Calculated properties

Calculations on PbI2 on In2Se3-down with r2SCAN+rVV10 yield a binding energy per unit area of 9.61 meV/Å² and a separation between the two sheets of 3.652 Å.
Calculations on a bilayer with HfSeS on top of InSe with r2SCAN+rVV10 yield a binding energy per unit area of 12.66 meV/Å², a separation between the two sheets of 3.403 Å and an interface dipole (ID) of 0.042 eV.